DFT results

r²SCAN run on Sr2AgAu7 (No. 115) finished: Ag 4d electron count per atom (filled states) = 9.9, occupied Ag 4d band center relative to the Fermi level = -4.66 eV, Au 5d electron count per atom (filled states) = 9.8, occupied Au 5d band center relative to the Fermi level = -4.48 eV